According to PBE+D3, Ga1 In1 S3 in R3c, no. 161 has a conventional cell volume (hexagonal axes, 30 atoms) of 611.9 Å³ and a volume per atom of 20.40 Å³.

At the rev-vdW-DF2 level, CaSnO3 in R-3 shows a conventional cell volume (hexagonal axes) of 405.3 Å³ and a number of formula units Z of 6.